LiAsTe2 (R-3m) / DFT (r2SCAN) / mass per unit volume: 5.43 g/cm3 / E_hull (compound itself excluded from the hull): 67 meV atom⁻¹ / E_coh per atom: 2.63 eV/atom
cubic Na3TaSe4 (I-43m, #217) / DFT (r2SCAN) / mass per unit volume: 4.51 g/cm3 / E_hull (compound itself excluded from the hull): 29 meV atom⁻¹ / E_coh per atom: 3.82 eV/atom
rhombohedral Li2CdZnF6 (R-3, #148) / DFT (r2SCAN) / mass per unit volume: 4.38 g/cm3 / E_coh per atom: 3.84 eV/atom
CsSb2ClF6 (Imm2) / r2SCAN+rVV10 / mass per unit volume: 4.54 g/cm3 / E_hull (compound itself excluded from the hull): 12 meV atom⁻¹ / E_coh per atom: 3.80 eV/atom